First-principles data

According to r2SCAN+rVV10, a Sb2S3 (101)/BaF2 (111) junction, lattice match 3 has an interface separation energy of 0.232 J/m2, a smallest cross-interface atomic separation of 2.15 Å and a dipole-induced potential shift at the interface of 0.653 eV.

At the HSE06 + spin-orbit coupling level, CaAl2C2 (P-3m1) shows a thermoelectric power of the undoped crystal parallel to the a axis at 900 K of -537 μV K⁻¹ and a thermoelectric power of the undoped crystal parallel to the c axis at 900 K of 357 μV K⁻¹.

At the r2SCAN+rVV10 level, a PdCoO2 (0001)/cubic ZnS (111)A junction shows a smallest cross-interface atomic separation of 2.39 Å and a dipole-induced potential shift at the interface of 0.86 eV.

According to r2SCAN, SrCaZnP2 (Cmc21) has a K/μ of 1.52, a speed of longitudinal sound waves of 5.32 km s⁻¹, a shear sound velocity of 3.15 km s⁻¹, a Debye sound velocity v_D of 3.49 km s⁻¹, a Debye temperature (Θ_D) of 364 K and a minimum lattice thermal conductivity of 0.79 W/m-K.

According to r2SCAN+rVV10 with HSE06 band edges, Pb(111) on HfO2(110) (polar orthorhombic hafnia structure) has an n-type barrier height of 2.62 eV.

According to r2SCAN+rVV10, C14H14Cl4O (P-1) has a V/N of 9.8 Å^3/atom.

According to r2SCAN, La4Ni3Sn8 (Pmm2) has a Sn 5s orbital occupancy per atom of 1.4, a Sn 5s-band center vs. E_F (occupied states) of -7.50 eV, a Sn 5p orbital occupancy per atom of 2.7 and a Sn 5p-band center vs. E_F (occupied states) of -2.62 eV.

According to r2SCAN with HSE06 band edges, Ga on the Ge site (GaGe) in β-Ge3N4 (P6_3/m) (in equilibrium with the host's decomposition products) (remark: further charges may be stable) has a formation energy ΔE_f with the Fermi level at the center of the bandgap of 0.96 eV.

At the HSE06 level, Ba2AgO (P2_1/c) shows a calculated E_g of 0.00 eV.

At the r2SCAN + spin-orbit coupling level, In2Se3 (Imm2) (remark: The undoped crystal's own electrons and holes change the coefficient by 10 μV/K or more up to 10¹⁸ per cm³ at 600 K and up to 10¹⁹ at 900 K, and the second set's often at heavier doping and lower temperature too. Those values, of which some even have their sign reversed, hang on the gap, and on giving electrons and holes the same relaxation time. r2SCAN usually makes a gap too narrow. HSE06 gives these bands a gap of 1.14 eV) shows a thermoelectric power of the undoped crystal parallel to the a axis at 600 K of -191 μV K⁻¹, a thermoelectric power of the undoped crystal parallel to the a axis at 900 K of -114 μV K⁻¹, a Seebeck tensor component S_bb at 600 K without doping of -590 μV K⁻¹, a Seebeck tensor component S_bb at 900 K without doping of -415 μV K⁻¹, a thermoelectric power of the undoped crystal parallel to the c axis at 600 K of -492 μV K⁻¹ and a thermoelectric power of the undoped crystal parallel to the c axis at 900 K of -346 μV K⁻¹.

According to r2SCAN+rVV10, a-B0.62Si0.38O1.69 (remark: a learned potential made the glass) has a density (d) of 2.036 g/cm^3, an elastic modulus (E) of 37.693 GPa, a mean coordination of the cations of 3.383, an average bond distance of 1.480 Å and a formation energy per atom (E_form) of -2.700 eV/atom.

According to r2SCAN+rVV10, Cmcm SrSn(010) on P42/mnm MoO2(100) has an interface separation energy of 1.56 J/m2, a smallest cross-interface atomic separation of 2.32 Å and a CPD of -3.98 eV.

According to r2SCAN + spin-orbit coupling, electrons in BiInF6 (R-3) has an absolute Seebeck coefficient S(T = 900 K) at doping level N = 1e+18 cm⁻³ of -764 μV K⁻¹, an absolute Seebeck coefficient S(T = 900 K) at doping level N = 1e+19 cm⁻³ of -565 μV K⁻¹, an absolute Seebeck coefficient S(T = 900 K) at doping level N = 1e+20 cm⁻³ of -368 μV K⁻¹ and an absolute Seebeck coefficient S(T = 900 K) at doping level N = 1e+21 cm⁻³ of -173 μV K⁻¹.

At the rVV10 level, a sheet of GaSF (P3m1) (1 ML) shows a cleavage energy of 0.52 J/m2.

According to r2SCAN, V6SiP (Pm-3) has a shear elastic modulus of 104 GPa, an elastic modulus (E) of 268 GPa, a Poisson ratio (ν) of 0.29, a theoretical density of 6.06 g/cm^3, a bulk modulus under hydrostatic loading of 215 GPa and a universal elastic anisotropy (A_U) of 0.01.

At the r2SCAN level, Hf3Zr2Ni2 (C2/m) shows a ⟨q_Bader⟩(Hf) of 0.70 e, a ⟨q_Bader⟩(Zr) of 0.93 e and a ⟨q_Bader⟩(Ni) of -1.98 e.

At the SCC-DFTB (tight binding) level, hexagonal diamond Si ((0001) biaxial strain, ε = -0.75%) shows a wavenumber of the lowest-lying optical phonon at the Brillouin zone centre (negative if imaginary) of 125.1 cm-1.

At the r2SCAN+U level, CaCuNiF6 (P42nm) shows a shortest Cu–F distance of 1.93 Å, a shortest Ni–F distance of 1.97 Å and a shortest Ca–F distance of 2.17 Å.

According to r2SCAN, CaPd4Ag (F-43m) has a reflectance at 450 nm of 51 %, a reflectance at 550 nm of 60 %, a reflectance at 633 nm of 60 % and a reflectance at 650 nm of 62 %.

At the r2SCAN with HSE06 band edges level, Eu on Y's site in Y2Mo3O12 (P-421m) shows a (0/-) level relative to the valence band maximum of 3.63 eV and a (0/-) level's depth below the conduction band minimum of 1.39 eV.

At the r2SCAN level, Sc2MnAlC (P4/mmm) shows a CIELAB lightness of 74, a redness (a*) of 3, a CIELAB b* of 0.00 and a C* (CIELAB color) of 3.

At the r2SCAN + spin-orbit coupling level, MnFe14Co (Cmmm) shows a hardness parameter κ of 0.10 and a spin magnetization of 2.60 T.

According to r2SCAN+rVV10, MgSO4·5H2O (P-1) has a mean onsite force constant of the magnesium atoms of 184 N/m, a mean onsite force constant of the hydrogen atoms of 268 N/m, a mean onsite force constant of the sulfur atoms of 1259 N/m and a mean onsite force constant of the oxygen atoms of 483 N/m.

According to r2SCAN, Ba3TaO6 (C2/m) has an enthalpy of formation of -2.92 eV/atom.

According to r2SCAN + spin-orbit coupling, C27H20Br2O3 (P1) has a valence-band spin splitting Δ_v of 6 meV and a spin-orbit-induced spin splitting in the conduction band of 0.00 meV.

According to r2SCAN+rVV10, ScOBr on Mo0.25W0.75Se2 has a binding energy between the layers of 12.3 meV Å⁻², a vertical distance between the layers of 3.55 Å and an interface dipole (ID) of -0.0892 eV.

According to PBEsol+DMFT, BaSmFe2O5 (P4/mmm) has a long-time d-shell moment in the paramagnet (maximum over sites) of 4.140 μB and a max. d-shell μ_inst of 4.206 μB.

At the PET-OMat-S (machine-learned potential) level, SrPbS2 (R-3m) shows a wavenumber of the lowest-lying optical phonon at the Brillouin zone centre (negative if imaginary) of 52.75 cm-1.

At the a dielectric-dependent hybrid + spin-orbit coupling level, BiLuO3/SrSnO3 on SrSnO3(001) (remark: this method failed a lab check: barrier for electrons) shows a ΔE_c (second layer relative to the first layer) of -0.885 eV.

At the r2SCAN+U level, Li2NiSn(PO4)2 (P21/m) shows a V_zz(Ni) of -2.49 ×10²¹ V/m², an asymmetry parameter of the electric field gradient at Ni of 0.18, an absolute value of eQV_zz/h at the nickel nucleus of 9.77 MHz, a highest Ni NQR frequency of 4.91 MHz, a V_zz(Sn) of 3.91 ×10²¹ V/m² and an asymmetry parameter of the electric field gradient at Sn of 0.74.

According to r2SCAN, BaSc4Si5O17 (P2_1/m) has a calculated E_g of 5.01 eV.

At the r2SCAN+rVV10 shifted to the HSE06 gap level, GdSeI (Pmmn) shows a direct absorption onset at α = 1 μm⁻¹ of 3.29 eV, a calculated blueshift of the absorption onset from the bandgap of 0.20 eV, a direct absorption onset at α = 10 μm⁻¹ of 3.45 eV, an α_dir(589 nm) of 0.00 per μm and an ideal solar cell efficiency for a 0.5 μm thick absorber with direct absorption only of 2.3 %.